Computed values

[r2SCAN] V8Rh in R-3: magnetic moment = 0.00 μB per formula unit